Simulation summary

MgBO2F [Pca2_1, orthorhombic]; G0W0 with the Bethe-Salpeter equation (from r²SCAN); theoretical optical band gap (G0W0-BSE): 7.96 eV; lowest direct excitonic transition energy from G₀W₀ and the Bethe–Salpeter equation: 7.96 eV; theoretical exciton binding energy included in the optical gap: 1.86 eV